## Ag(110) [Fm$\bar{3}$m]/Ca$_3$SnO(110) [Pm$\bar{3}$m] stack
r2SCAN+rVV10 results
remark: this method failed a lab check: work of separation
work of separation: 1.52 J/m^2